Within r2SCAN, monoclinic NiNbZrP (P2$_{1}$/m) is found to have an E$_{hull}$ of 54 meV atom⁻¹, a cohesive energy per atom of 5.97 eV per atom, an electronic DOS g(E$_{F}$) of 0.78 per eV per atom, an unrenormalized Sommerfeld coefficient γ$_{0}$ of 7.36 mJ/(mol K²) and a theoretical density of 7.32 g cm⁻³.

orthorhombic SnPd$_{2}$Mg$_{3}$ (Cmmm) was studied in r2SCAN, where its E$_{hull}$ equals 70 meV atom⁻¹, its cohesive energy per atom equals 3.26 eV per atom, its electronic DOS g(E$_{F}$) equals 0.24 per eV per atom, its unrenormalized Sommerfeld coefficient γ$_{0}$ equals 3.36 mJ/(mol K²), its theoretical density equals 6.31 g cm⁻³ and its formation enthalpy with spin-orbit coupling equals -0.489 eV per atom.

Within r2SCAN, La12ScAl3 (P4/mmm) is found to have an E$_{hull}$ of 55 meV atom⁻¹, a cohesive energy per atom of 4.02 eV per atom, an electronic DOS g(E$_{F}$) of 1.28 per eV per atom, an unrenormalized Sommerfeld coefficient γ$_{0}$ of 48.3 mJ/(mol K²) and a theoretical density of 5.86 g cm⁻³.

Within r2SCAN, hexagonal CoTi$_{6}$Te$_{2}$ (P$\bar{6}$2m) is found to have an E$_{hull}$ of 26 meV atom⁻¹, a cohesive energy per atom of 4.61 eV per atom, an electronic DOS g(E$_{F}$) of 0.77 per eV per atom, an unrenormalized Sommerfeld coefficient γ$_{0}$ of 16.29 mJ/(mol K²), a theoretical density of 6.44 g cm⁻³ and a formation enthalpy with spin-orbit coupling of -0.453 eV per atom.

Within r2SCAN, orthorhombic Rh$_{3}$Y$_{3}$Si$_{2}$ (Pnma) is found to have an E$_{hull}$ of 0.0 meV atom⁻¹, a cohesive energy per atom of 5.83 eV per atom, an electronic DOS g(E$_{F}$) of 0.50 per eV per atom, an unrenormalized Sommerfeld coefficient γ$_{0}$ of 9.44 mJ/(mol K²) and a theoretical density of 6.83 g cm⁻³.

cubic Ga$_{16}$Co$_{7}$Hf$_{6}$ (Fm$\bar{3}$m) was studied in r2SCAN, where its E$_{hull}$ equals 60 meV atom⁻¹, its cohesive energy per atom equals 4.39 eV per atom, its electronic DOS g(E$_{F}$) equals 0.60 per eV per atom, its unrenormalized Sommerfeld coefficient γ$_{0}$ equals 41.2 mJ/(mol K²), its theoretical density equals 10.19 g cm⁻³ and its formation enthalpy with spin-orbit coupling equals -0.369 eV per atom.

Within r2SCAN, Sc3Co2Si3 (Cmcm) is found to have an E$_{hull}$ of 5 meV atom⁻¹, a cohesive energy per atom of 5.25 eV per atom, an electronic DOS g(E$_{F}$) of 0.40 per eV per atom, an unrenormalized Sommerfeld coefficient γ$_{0}$ of 7.44 mJ/(mol K²) and a theoretical density of 4.49 g cm⁻³.

monoclinic AgBa$_{4}$Ge (C2/c) was studied in r2SCAN, where its E$_{hull}$ equals 70 meV atom⁻¹, its cohesive energy per atom equals 2.82 eV per atom, its electronic DOS g(E$_{F}$) equals 0.69 per eV per atom, its unrenormalized Sommerfeld coefficient γ$_{0}$ equals 9.72 mJ/(mol K²) and its theoretical density equals 4.63 g cm⁻³.

Ba2PtAg (P21/m) was studied in r2SCAN, where its E$_{hull}$ equals 23 meV atom⁻¹, its cohesive energy per atom equals 3.74 eV per atom, its electronic DOS g(E$_{F}$) equals 0.56 per eV per atom, its unrenormalized Sommerfeld coefficient γ$_{0}$ equals 5.24 mJ/(mol K²), its theoretical density equals 7.39 g cm⁻³ and its formation enthalpy with spin-orbit coupling equals -0.548 eV per atom.

Within r2SCAN, Sc2CoSb (P21/m) is found to have an E$_{hull}$ of 117 meV atom⁻¹, a cohesive energy per atom of 4.44 eV per atom, an electronic DOS g(E$_{F}$) of 0.05 per eV per atom, an unrenormalized Sommerfeld coefficient γ$_{0}$ of 0.52 mJ/(mol K²), a theoretical density of 5.66 g cm⁻³ and a formation enthalpy with spin-orbit coupling of -0.612 eV per atom.

Within r2SCAN, tetragonal SnRh$_{2}$Ca (P4/mmm) is found to have an E$_{hull}$ of 49 meV atom⁻¹, a cohesive energy per atom of 4.61 eV per atom, an electronic DOS g(E$_{F}$) of 0.21 per eV per atom, an unrenormalized Sommerfeld coefficient γ$_{0}$ of 2.00 mJ/(mol K²), a theoretical density of 8.67 g cm⁻³ and a formation enthalpy with spin-orbit coupling of -0.553 eV per atom.

orthorhombic FeMn$_{3}$N (Cmmm) was studied in r2SCAN, where its E$_{hull}$ equals 83 meV atom⁻¹, its cohesive energy per atom equals 4.05 eV per atom, its electronic DOS g(E$_{F}$) equals 0.50 per eV per atom, its unrenormalized Sommerfeld coefficient γ$_{0}$ equals 5.85 mJ/(mol K²) and its theoretical density equals 6.45 g cm⁻³.

Rb2Cu2VTe4 (C222) was studied in r²SCAN+rVV10, where its E$_{hull}$ equals 0.0 meV atom⁻¹, its cohesive energy per atom equals 3.43 eV per atom, its electronic DOS g(E$_{F}$) equals 0.28 per eV per atom, its unrenormalized Sommerfeld coefficient γ$_{0}$ equals 6.03 mJ/(mol K²), its theoretical density equals 5.32 g cm⁻³ and its formation enthalpy with spin-orbit coupling equals -0.655 eV per atom.

monoclinic NpU$_{2}$Rb$_{3}$S$_{6}$ (C2/m) was studied in r²SCAN+rVV10, where its E$_{hull}$ equals 0.0 meV atom⁻¹, its cohesive energy per atom equals 4.97 eV per atom, its electronic DOS g(E$_{F}$) equals 0.11 per eV per atom, its unrenormalized Sommerfeld coefficient γ$_{0}$ equals 3.1 mJ/(mol K²), its theoretical density equals 5.66 g cm⁻³ and its formation enthalpy with spin-orbit coupling equals -1.780 eV per atom.

Within r2SCAN, tetragonal In$_{2}$CuS$_{4}$ (I$\bar{4}$) is found to have an E$_{hull}$ of 101 meV atom⁻¹, a cohesive energy per atom of 3.47 eV per atom, an electronic DOS g(E$_{F}$) of 0.75 per eV per atom, an unrenormalized Sommerfeld coefficient γ$_{0}$ of 12.32 mJ/(mol K²) and a theoretical density of 4.27 g cm⁻³.

orthorhombic AlCoCrB$_{2}$ (Amm2) was studied in r2SCAN, where its E$_{hull}$ equals 111 meV atom⁻¹, its cohesive energy per atom equals 5.15 eV per atom, its electronic DOS g(E$_{F}$) equals 0.23 per eV per atom, its unrenormalized Sommerfeld coefficient γ$_{0}$ equals 2.70 mJ/(mol K²) and its theoretical density equals 5.72 g cm⁻³.